According to r²SCAN, Li2C2 (space group Immm) (at 300 K) has an isochoric heat capacity per unit volume of 2.65 MJ/(m³ K).